Simulation summary

Ni12RhGa3 in P4/mmm was studied in r2SCAN meta-GGA, where its total magnetic moment equals 6.34 μB/formula unit.
Within r2SCAN meta-GGA, Mo₂InS₄ in R-3m, #166 is found to have a total spin moment of 0.00 μB/formula unit.